Calculated properties

Compound  Space group  Theory  Remark  Magnetic moment per formula unit [μB]
MoBe₆Hg₃₂LiSe₄₀  P-4, No. 81  r²SCAN+rVV10  -  2.33
RuSF₂  P3₁21, No. 152  r²SCAN+rVV10  -  0.00
PbPd₂Mg  Fm-3m, No. 225  r2SCAN  -  0.00
Pt₉Si  Pmma, No. 51  r2SCAN  -  0.00
Ni₂Fe₃  Immm, No. 71  PBE  -  8.98
NpYLaO₆  P-31c, No. 163  r²SCAN+U  -  1.00
AgCu₂Co  P2/m, No. 10  PBE  another spin order may be lower  1.49
MoLiSe₂  P-1, No. 2  r2SCAN  -  0.00
Co₃CaO₆  Cmcm, No. 63  r2SCAN  the magnetic order is undecided  0.00
NbFr₂IBr₅  I4mm, No. 107  r²SCAN+rVV10  -  1.00
Cu4SiO6  I-42d  r²SCAN+U  -  0.00
FeZn5O6  Cm  HSE06  another spin order may be lower  4.04
bismuth trioxide  Pa-3, No. 205  HSE06  -  0.00
Ti2Po  P4/nmm  r2SCAN  -  0.00
Fe₂(C₂O₄)(HPO₄)₂·2H₂O  P-1, No. 2  r²SCAN+U+rVV10  -  0.00
Eu2AtBr3  P63mc  r²SCAN+rVV10  -  14.00
ArCsZnCl3  P21  r2SCAN  -  0.00
CrTi₂CN₂  Fmm2, No. 42  r2SCAN  -  0.00
needle-like strontium hafnium selenide  -  r²SCAN+rVV10  -  0.00
VSnGa₂O₄  P3, No. 143  r²SCAN+U+rVV10  the magnetic order is undecided  2.02
Al₄MgGeN₆  P2₁, No. 4  r2SCAN  -  0.00
LiTbTe2  P3m1  PBE  4f moments left out  0.00
MgBaNH  R3m, No. 160  r2SCAN  -  0.00
NbMnGa  P63/mmc  LDA  another spin order may be lower  1.76